Calculated properties

Ti3Re2Al (P4/mmm) by r²SCAN → cell volume 92.40 Å³, number of formula units Z 1
Ge2Te (#40) by r2SCAN+rVV10 → cell volume (Z = 12) 950.4 Å³
Ag3AuAl (#8) by PET-OMAD-S (machine-learned potential) → cell volume 163.4 Å³, number of atoms in the cell 10
GaAlP2 (#115) by r²SCAN → cell volume 81.68 Å³, number of formula units Z 1
AlTaO4 (#36) by SevenNet-l3i5 (machine-learned potential) → cell volume (24 atoms) 293.5 Å³, volume per atom 12.23 Å³
Ga2Al4P3As3 (#8) by MACE-MPA-0 (machine-learned potential) → cell volume (24 atoms) 529.2 Å³
NiCuP2 (#164) by DFT-LDA → cell volume 50.91 Å³, number of formula units Z 1
TiBr2 (#8) by r2SCAN+D3(BJ) → cell volume (Z = 2) 135.5 Å³
Ca2CoIr3Ga4 (#115) by r²SCAN → cell volume (Z = 1) 179.6 Å³
InBP2 (#156) by GGA-PBE → cell volume (4 atoms) 73.52 Å³, volume per atom 18.38 Å³
Si by GFN1-xTB (tight binding) → cell volume 175.9 Å³, number of atoms in the cell 8
Ba2Fe2OS2F2 (#139) by r²SCAN → cell volume (Z = 2) 324.0 Å³
IrBe2 (#129) by r²SCAN → cell volume 59.82 Å³, number of atoms in the cell 6
Ba4Ge2SeS7 (#1) by GAM → cell volume 421.2 Å³, number of formula units Z 1
NaIrS2 (#160) by r²SCAN → cell volume (hexagonal axes) 217.7 Å³, number of atoms in the cell 12, volume per atom 18.14 Å³
Ba4AgAs (P2/m) by PET-MAD-S 1.6 (machine-learned potential) → cell volume (6 atoms) 305.5 Å³